r2SCAN, harmonic gives HgGaSbTe in R3m (element: Hg) a ratio of the lowest phonon gap's upper edge to its lower (1 if there is no gap) by r2SCAN of 1.05, a zero-point energy by r2SCAN of 20.8 meV per atom, a vibrational entropy at 298 K by r2SCAN of 184.4 J/(mol K), a mean frequency of Hg's vibrations by r2SCAN of 61 cm⁻¹, a mean force constant of Hg by r2SCAN of 68 N/m and a root-mean-square displacement of Hg along one axis at 0 K by r2SCAN of 0.0471 Å.

r2SCAN+rVV10, harmonic predicts that RuW7S16 in Amm2 has a ratio of the lowest phonon gap's upper edge to its lower (1 if there is no gap) by r2SCAN of 1.18, a zero-point energy by r2SCAN of 51.7 meV per atom and a vibrational entropy at 298 K by r2SCAN of 547 J/(mol K).

r2SCAN, harmonic predicts that Ba₂Pt₂ZnIn in P-4m2 has a ratio of the lowest phonon gap's upper edge to its lower (1 if there is no gap) by r2SCAN of 1.12, a zero-point energy by r2SCAN of 16.5 meV per atom and a vibrational entropy at 298 K by r2SCAN of 296.4 J/(mol K).

r2SCAN+rVV10, harmonic gives Sr2ZnGeSi2 in Pmm2 a ratio of the lowest phonon gap's upper edge to its lower (1 if there is no gap) by r2SCAN of 1.17, a zero-point energy by r2SCAN of 31.6 meV per atom and a vibrational entropy at 298 K by r2SCAN of 204.6 J/(mol K).